GGA-PBEsol predicts that Mg4GeSiO8 (space group P3m1) has a unit cell volume of 150.3 Å³ and a number of atoms in the cell of 14.

SOGGA gives Hg2GeSiAs4 (space group I-4) a unit cell volume of 387.8 Å³ and a number of formula units Z of 2.

r²SCAN predicts that cadmium orthogermanate (Cd2GeO4) (space group Fddd) has a cell volume V (56 atoms) of 743.1 Å³.

GGA-PBEsol predicts that Al6Ni5 (space group Immm) has a unit cell volume (Z = 2) of 274.8 Å³.

GGA-PBEsol gives PbSn4GeS2Te4 (space group Cm) a volume of the conventional unit cell of 678.9 Å³ and a number of atoms in the cell of 24.

PET-OMAD-S (machine-learned potential) predicts that PtPd2K2Te4 (space group C2/m) has a unit cell volume (Z = 2) of 530.1 Å³.

r2SCAN+D4 predicts that cesium triborate (CsB3O5) (space group P212121) has a unit cell volume of 482.4 Å³ and a number of formula units Z of 4.

r²SCAN predicts that TiHf2SiGe (space group Cm) has a volume of the conventional unit cell (Z = 4) of 355.2 Å³.

r2SCAN+D4 gives Ir2La4Cl (space group R-3m) a conventional cell volume (hexagonal axes) of 651.2 Å³ and a number of formula units Z of 3.

r²SCAN predicts that HfCuKS3 (space group Cmcm) has a conventional cell volume of 511.9 Å³ and a number of atoms in the cell of 24.

r²SCAN predicts that AlDy2FrO5 (space group Pnma) has a volume of the conventional unit cell of 581.4 Å³, a number of formula units Z of 4 and a volume per atom of 16.15 Å³.

GGA-PBEsol predicts that In4Ag6AuNi (space group Cm) has a cell volume V (24 atoms) of 424.2 Å³.

PET-OMat-S (machine-learned potential) gives Cu6Sn5 (space group C2/c) a unit cell volume of 805.4 Å³ and a number of atoms in the cell of 44.

r²SCAN gives Pa2C2Te (space group P-3m1) a unit cell volume (Z = 1) of 102.4 Å³ and a volume per atom of 20.48 Å³.

r²SCAN predicts that LuAsOBr (space group P-3m1) has a unit cell volume of 181.4 Å³ and a number of atoms in the cell of 8.

r2SCAN+U predicts that bismuth nickelate (BiNiO3) (space group R3c) has a cell volume (hexagonal axes) of 347.4 Å³ and a number of atoms in the cell of 30.

r²SCAN gives CaMgPO3N (space group Pnma) a volume of the unit cell (Z = 4) of 344.1 Å³.

r2SCAN+rVV10 gives Sn3KAs3 (space group Pnma) a volume of the unit cell (Z = 4) of 810.9 Å³.

MACE-MPA-0 (machine-learned potential) predicts that NbHfC2 (space group Imma) has a unit cell volume (32 atoms) of 382.2 Å³ and a volume per atom of 11.94 Å³.

GGA-PBEsol gives δ-WN (space group P-6m2) a unit cell volume of 20.16 Å³, a number of formula units Z of 1 and a volume per atom of 10.08 Å³.

SevenNet-l3i5 (machine-learned potential) predicts that inverse Heusler RuMn2Si has a unit cell volume of 194.4 Å³ and a number of atoms in the cell of 16.

r²SCAN gives ZnPtV4 (space group P4/mmm) a volume of the conventional unit cell of 82.69 Å³ and a number of atoms in the cell of 6.

OFR2 gives SrCuZn2Ga (space group Imm2) a conventional cell volume of 189.0 Å³ and a number of formula units Z of 2.

GGA-PBE predicts that HfSnO4 (space group Cmmm) has a volume of the unit cell (12 atoms) of 152.9 Å³.